First-principles data

With DFT (r2SCAN), we obtain for amorphous Ga0.8Al0.2O1.09N0.27 on 4H-SiC (remark: a learned potential made the glass) an insulator density of 4.627 g/cm3 and an insulator ε_∞ of 3.642.